First-principles data

- rhombohedral YKO<sub>2</sub> (R-3m, no. 166): Boltzmann equation in the hybrid HSE06 coherence fraction κ<sub>C</sub>/κ<sub>L</sub> at 300 K (HSE06, BTE) 2.00 %, lattice thermal conductivity anisotropy κ<sub>max</sub>/κ<sub>min</sub> at 300 K (HSE06) 2.44, lowest principal lattice thermal conductivity κ<sub>lat</sub> at T = 300 K with the HSE06 hybrid functional 4.42 W/(m·K), average frequency-normalised phonon broadening at 300 K at the HSE06 level 1.8 %, orientationally averaged κ<sub>ph</sub> at T = 300 K from the BTE with HSE06 force constants 8.66 W/(m·K)